Simulation summary

compound & space group & method & theoretical largest gap near E$_{F}$ [eV] & theoretical HOMO-LUMO energy gap ΔE$_{HL}$ [eV] \\
\hline
V2IrCoGe2 & Pm & DD-r2SCANH & 0.867 & 0.867 \\